First-principles data

1. RbTlPb₂F₆ [#38]: DFT (r2SCAN) hole mass parallel to the c-axis 0.93 mₑ, hole eff. mass (b direction) 0.99 mₑ, hole effective mass along [100] 1.4 mₑ
2. RbH₂Cl₃ [#15]: DFT (r2SCAN) hole effective mass along [100] 2.0 mₑ, hole eff. mass (b direction) 4.0 mₑ, hole effective mass perpendicular to the ab plane 30 mₑ
3. C12H8N4O9 [P-1]: r2SCAN+rVV10 hole effective mass at 20° from the normal to the bc plane 22 mₑ
4. C₁₄H₁₆CuN₆S₂ [#36]: r2SCAN+rVV10 hole mass parallel to the c-axis 1.6 mₑ, hole eff. mass (b direction) 2.7 mₑ, hole effective mass along [100] 22 mₑ